First-principles data

According to DFT-r2SCAN, a neutral missing Si atom in willemite (O4SiZn2) (silicon-rich environment) has a total moment difference (final − initial) of 0.0 μB.

According to r2SCAN+U, a neutral missing vanadium atom in O3V2 (No. 45) (Wyckoff position 8c at (0.22, 0.25, 0.03), V-rich limit) has a total moment difference (final − initial) of 1 μB.